First-principles data

Task: estimate the HSE06 hybrid DFT result for Cs4Na4Po3Te (I4mm).
Answer: largest normal-mode wavenumber at the simulation cell's Brillouin-zone center 168.8 1/cm and formation energy referenced to the P4/nmm phases of CsNaPo and CsNaTe 1.048 meV per atom

Q: What does HSE06 hybrid DFT give for substitutional C on the O site in beta-calcium tetraborate (site 4b at 0.23 0.86 0.66) (remark: further charges may be stable)?
A: The transition level ε(4+/2+) measured from the VBM is 1.76 eV, the transition level ε(4+/2+) measured down from the CBM is 6.83 eV, the transition level ε(2+/+) measured from the VBM is 2.09 eV, the transition level ε(2+/+) measured down from the CBM is 6.50 eV, the transition level ε(+/0) measured from the VBM is 2.11 eV and the donor ionization energy (+/0) is 6.48 eV.

Task: estimate the PBEsol+DMFT result for V4MoAl (P4/mmm).
Answer: maximum long-time d-shell magnetic moment in the paramagnetic phase 0.304 μ_B, maximum instantaneous local moment of a d shell 1.954 μ_B and ratio of the quasiparticle effective mass to the band mass 1.268

Q: What does r2SCAN meta-GGA give for the a-SiO2/a-HfO2 interface with Ba–Sr oxide interlayer (cation ratio 50:50) (remark: a learned potential made the glass)?
A: The threshold voltage shift is -1.17 V, the additional thickness is 2.81 angstrom and the excess energy per cation over the crystalline oxide is -1.28 eV.

Q: What does r2SCAN with spin–orbit coupling give for n-type carriers in Sr3TiO5 (I4/mcm)?
A: The Seebeck coefficient at 900 K and a carrier concentration of 1e+18 cm⁻³ is -755 uV/K, the Seebeck coefficient at 900 K and a carrier concentration of 1e+19 cm⁻³ is -557 uV/K, the Seebeck coefficient at 900 K and a carrier concentration of 1e+20 cm⁻³ is -360 uV/K and the Seebeck coefficient at 900 K and a carrier concentration of 1e+21 cm⁻³ is -172 uV/K.

Q: What does r2SCAN+rVV10 give for Y4CI5 (C2/m)?
A: The plasma frequency is 1.63 eV, the root-mean-square Fermi velocity is 2.58 ×10⁵ m/s, the bulk resistivity × electron mean free path is 56.3 ×10⁻¹⁶ Ω m², the minimum plasma energy ħω_p is 0.43 eV, the ωp,max is 2.56 eV and the resistivity–mean free path product along the best axis is 26.5 ×10⁻¹⁶ Ω m².

Task: estimate the r2SCAN meta-GGA result for ordered BaMg0.5Zn3.5 (P-4m2).
Answer: Ba 5d PDOS at EF (states/eV/Ba atom) 1.36 and Zn 3d PDOS at EF (states/eV/Zn atom) 0.007

Q: What does r2SCAN meta-GGA give for cadmium(II) oxide (P6_3/mmc)?
A: The compression modulus is 120 GPa.
In the lab, CdO (halite, Fm-3m) shows a bulk modulus of 148 GPa (static compression).

Q: What does r2SCAN meta-GGA give for Zr2Pd3Ag (P4mm)?
A: The ρλ product along the least favorable axis is 26.0 ×10⁻¹⁶ Ω m².

Task: estimate the r2SCAN+rVV10 result for Pb2CdO2BrCl (Cm).
Answer: theoretical bandgap 2.61 eV

Task: estimate the DFT (PBEsol) result for fluorite-type PtGa2 (Fm-3m) (+2% uniaxial strain along [001], other dimensions held).
Answer: theoretical bandgap 0.00 eV
Experiment gives unstrained PtGa2 (CaF2 type, Fm-3m) a band gap of 0 eV (a metal, no gap).

Task: estimate the r2SCAN meta-GGA result for Li2ZrSnSe4 (P2/m).
Answer: 400–700 nm absorption cross section per volume of a sphere in water in the small-particle limit 9.1 μm²/μm³ and 700–1350 nm absorption cross section per volume of a sphere in water in the small-particle limit 1.8 μm²/μm³

Task: estimate the r2SCAN+rVV10 with HSE06 band edges result for the cubic LiBr(100)/cubic InP(100) interface.
Answer: Ev(LiBr) - Ev(InP) -2.01 eV and Ec(LiBr) - Ec(InP) 2.74 eV

Task: estimate the r2SCAN+U result for NaLi3CrSbO6 (C2).
Answer: shortest Sb–O bond length 1.98 angstrom, shortest Cr–O bond length 1.99 angstrom, shortest Li–O bond length 2.07 angstrom and shortest Na–O bond length 2.22 angstrom

Q: What does r2SCAN+rVV10 give for C12H12BBrCdN8 (P4/n)?
A: The modulus of rigidity (G) is 11.0 GPa, the modulus of elasticity in tension is 28.7 GPa, the Poisson's ratio is 0.30, the D_calc is 2.12 g/cm^3, the bulk modulus is 20.0 GPa and the universal anisotropy factor AU is 2.4.

Task: estimate the perturbation theory for the dielectric response (r2SCAN) result for orthorhombic zinc germanium nitride.
Answer: clamped-ion dielectric constant ε∞ for polaron modeling 5.49

Q: What does r2SCAN meta-GGA give for YPt3 on Si(110)?
A: The interfacial energy is -0.83 J/m2.

Task: estimate the PET-OMat-S (machine-learned potential) result for AgMnInTe3 (P1) (-3% biaxial strain in the (100) plane).
Answer: V/N 32.9 Å³ per atom

Q: What does r2SCAN with HSE06 band edges give for Al on Mg's site in MgCN2 (P63/mmc) (remark: further charges may be stable)?
A: The FWHM at 300 K of the luminescence from hole capture by a centre of charge 0 is 1.13 eV.

Task: estimate the r2SCAN meta-GGA result for Nb3V3Ir2 (R32).
Answer: V/N 15.3 Å³ per atom

Task: estimate the PBEsol+SOC result for MoTeS4 (P2/m).
Answer: net magnetization 0.33 μB/atom

Task: estimate the r2SCAN meta-GGA result for Pd9InBi2 (P4/mmm).
Answer: N(EF) with SOC 0.39 per eV per atom

Q: What does r2SCAN meta-GGA give for Ca2ZrTiO6 (P2_1/c) (at 300 K)?
A: The cubic anharmonicity of the forces at classical thermal amplitudes as a percentage of the harmonic term is 15, the four-phonon scattering as a percentage of all scattering of heat-carrying phonons is 10 and the percentage contribution of tunneling to thermal conductivity is 19.

Q: What does r2SCAN meta-GGA give for La3Zn3Sn2 (Cmcm)?
A: The average imaginary part of the interband relative permittivity (800–2500 nm) is 25.